First-principles data

r2SCAN gives V2PdAg2N (#164) a total spin moment of 0.00 μB per formula unit.
PBEsol predicts that La4Cu6MnS10 (#2) (remark: in its own antiferromagnetic order) has a net magnetic moment of 0.00 μB per formula unit.
MVS gives MnCuS2 (#166) (remark: another spin order may be lower) a magnetic moment of 3.65 μB per formula unit.
r2SCAN+U gives barium cuprate (#194) a magnetic moment per formula unit of 0.00 μB.
r2SCAN predicts that LiRhSiO4 (#62) has a net moment of 0.00 μB/formula unit.
r2SCAN predicts that LuTaN2 (P-6m2) has a magnetic moment per formula unit of 0.00 μB.
r2SCAN predicts that Sc14TiS18 (C2/m) has a net magnetic moment per formula unit of 0.00 μB.
r2SCAN+rVV10 gives W2S5 (P1) a net moment of 0.00 μB per formula unit.
r2SCAN gives ScInS2 (#166) a net moment of 0.00 μB/formula unit.
r2SCAN gives PbIr2S4 (#227) a magnetic moment of 0.00 μB/formula unit.
r2SCAN+rVV10 predicts that CsCoTiO4 (Pmmn) has a total magnetic moment of 0.00 μB per formula unit.
LDA predicts that chromium(II) bromide (#12) has a total magnetic moment of 0.00 μB per formula unit.
BEEF-vdW predicts that Eu2Ag2Al (#71) (remark: another spin order may be lower) has a magnetic moment per formula unit of 14.30 μB.
WC predicts that FeCd6 (Cmcm) (remark: another spin order may be lower) has a total magnetic moment of 2.13 μB per formula unit.
LDA gives Ca2V2S3O3 (Fmm2) (remark: not the ground state) a total magnetic moment of 1.52 μB per formula unit.
r2SCAN+U+rVV10 predicts that thallium manganese chloride (#62) has a net magnetic moment per formula unit of 0.00 μB.